According to vdW-DF2, Sc2Ti2O7 (C2/m) has a cell volume (Z = 2) of 306.9 Å³. According to DFT-PBEsol, Co3Si (Pm-3m) has a volume of the conventional unit cell of 40.59 Å³ and a number of formula units Z of 1. At the DFT-PBEsol level, Hg5Se4Te (I-4m2) shows a unit cell volume of 602.1 Å³ and a number of atoms in the cell of 20. According to DFT-PBEsol, AgCoAl intermetallic (R3m, No. 160) has a unit cell volume (hexagonal axes, 9 atoms) of 124.3 Å³. According to DFT (LDA), potassium yttrium niobium oxide (KYNb₂O₆) (I4̄2m, No. 121) has a unit cell volume (20 atoms) of 242.3 Å³. According to SCAN+rVV10, C₃H₃BrN₂O₃ (P2₁/m, No. 11) has a cell volume (Z = 2) of 270.1 Å³. According to DFT-r2SCAN, niobium ruthenium silicide (NbRuSi) (F4̄3m, No. 216) has a unit-cell volume of 204.0 Å³ and a number of atoms in the cell of 12. At the r2SCAN+rVV10 level, NbRuIrCo intermetallic (Pmmm, No. 47) shows a unit cell volume of 54.58 Å³ and a number of atoms in the cell of 4. According to HSEsol, lanthanum copper oxytelluride (P4/nmm, No. 129) has a cell volume (8 atoms) of 158.7 Å³ and a volume per atom of 19.84 Å³. At the DFT-PBEsol level, CaSe2 (Pnnm) shows a unit-cell volume (Z = 2) of 169.7 Å³ and a volume per atom of 28.28 Å³. At the DFT-r2SCAN level, AlInPSb (P4̄m2, No. 115) shows a cell volume (8 atoms) of 218.5 Å³. At the HISS level, ordered Mg₀.₅Zn₀.₅La (Fm3̄m, No. 225) shows a conventional cell volume of 467.8 Å³ and a number of atoms in the cell of 16. At the OFR2 level, bixbyite diindium trioxide (Ia3̄, No. 206) shows a cell volume V of 1051 Å³ and a number of formula units Z of 16. According to DFT-r2SCAN, Y2Mn2Ni15 (R-3m) has a cell volume V (hexagonal axes) of 717.1 Å³ and a number of atoms in the cell of 57. At the SevenNet-0 (machine-learned potential) level, BaNbO₆SrZr (F4̄3m, No. 216) shows a unit cell volume of 581.3 Å³ and a number of formula units Z of 4. At the DFT-PBEsol level, cubic bismuth iron oxide shows a volume of the unit cell (Z = 1) of 54.96 Å³.